First-principles data

[r2SCAN] Ca4RhN (C2/c): energy above hull (E_hull) = 102 meV per atom, cohesion energy = 3.61 eV per atom, DOS at the Fermi level = 0.41 per eV per atom, bare Sommerfeld coefficient = 5.82 mJ/(mol K²), density = 3.17 g/cm³
[PBEsol+DMFT] Ti2CO (I4_1/amd, no. 141): electronic specific heat coefficient = 4.748 mJ/(mol K²)
[PBEsol+DMFT] h-TiAl2: electronic specific heat coefficient = 3.153 mJ/(mol K²)
[r2SCAN] HoPtSn (P-62m): phonon entropy at 50 K = 19.2 J/(mol K), phonon entropy at 100 K = 53.4 J/(mol K), phonon entropy at 200 K = 99.6 J/(mol K), phonon entropy at 298 K = 128.1 J/(mol K), phonon entropy at 600 K = 179.7 J/(mol K), phonon entropy at 1000 K = 217.8 J/(mol K)
[a learned potential, quasi-harmonic to first order, at constant pressure, without any electrons' part, on a structure that the potential relaxed and DFT didn't] Y8O10(O2)F2 (C2/m, no. 12): C_p at 300 K (MLIP) = 447 J/(mol K)
[r2SCAN] TiV3Mn4 (Pmmm, no. 47): energy above hull (E_hull) = 8 meV per atom, cohesion energy = 4.15 eV per atom, DOS at the Fermi level = 0.51 per eV per atom, bare Sommerfeld coefficient = 9.68 mJ/(mol K²), density = 6.60 g/cm³
[PBEsol+DMFT] Co2Ni3Al3 (Amm2), at 5 GPa: electronic specific heat coefficient = 40.480 mJ/(mol K²)
[r2SCAN] CaCuSn (Pnma, no. 62): energy above hull (E_hull) = 7 meV per atom, cohesion energy = 3.57 eV per atom, DOS at the Fermi level = 0.44 per eV per atom, bare Sommerfeld coefficient = 3.15 mJ/(mol K²), density = 5.59 g/cm³, formation energy per atom including spin-orbit coupling = -0.495 eV per atom
[r²SCAN+rVV10] K2Pb3(CO3)3F2 (P6_3/mmc, no. 194): phonon entropy at 50 K = 78 J/(mol K), phonon entropy at 100 K = 203 J/(mol K), phonon entropy at 200 K = 391 J/(mol K), phonon entropy at 298 K = 521 J/(mol K), phonon entropy at 600 K = 785 J/(mol K), phonon entropy at 1000 K = 1005 J/(mol K)
[first-order quasi-harmonic phonons in HSE06 (with r²SCAN's k-mesh correction)] In2Ga3O6N (R3m, no. 160): coefficient of linear thermal expansion α_L at 300 K, averaged over directions (HSE06 hybrid functional) = 5.4 ppm/°C, average linear CTE (300–1000 K, HSE06) = 6.8 ppm/°C, HSE06 Grüneisen parameter γ at 300 K = 1.14, isochoric temperature derivative of pressure at 300 K from the HSE06 hybrid functional = 3.09 MPa/K, Reuss bulk modulus B_R at 300 K (HSE06) = 189.0 GPa, constant-pressure heat capacity C_p at 300 K (HSE06) = 229 J/(mol K)
[r²SCAN+rVV10] amorphous H32N31B22Si15 at 1.967 g/cm³ (remark: a learned potential made the glass): vibrational entropy at 300 K = 0.993 k_B per atom, energy of zero-point motion = 166 meV per atom
[PET-OMAD-S (machine-learned potential)] MnCo (P-6m2, no. 187): S_298.15 = 46.98 J/(mol K)
[PBEsol+DMFT] Hf3Rh2In3 (P-62m, no. 189): electronic specific heat coefficient = 7.008 mJ/(mol K²)
[r2SCAN] La3Sc5O12 (Ia-3d, no. 230): molar heat capacity at constant volume at 50 K = 56 J/(mol K), molar heat capacity at constant volume at 100 K = 168 J/(mol K), molar heat capacity at constant volume at 200 K = 322 J/(mol K), molar heat capacity at constant volume at 298 K = 398 J/(mol K), molar heat capacity at constant volume at 600 K = 468 J/(mol K), molar heat capacity at constant volume at 1000 K = 488 J/(mol K)
[r²SCAN+DMFT at 600 K with a fixed double counting] Ti5Te6 (C2/m, no. 12), double counting: fixed, bands: r2scan, kelvin: 600: DMFT magnetic-ion character of the band-edge states (lesser of the two edge values, 0 if there is no gap or a broad band defines it) = 0.00 %, electronic heat capacity coefficient by DMFT = 60 mJ/(mol K²)
[r2SCAN] HfMn8Al3 (P3m1, no. 156): energy above hull (E_hull) = 121 meV per atom, cohesion energy = 3.68 eV per atom, DOS at the Fermi level = 0.69 per eV per atom, bare Sommerfeld coefficient = 19.6 mJ/(mol K²), density = 6.74 g/cm³, formation energy per atom including spin-orbit coupling = -0.105 eV per atom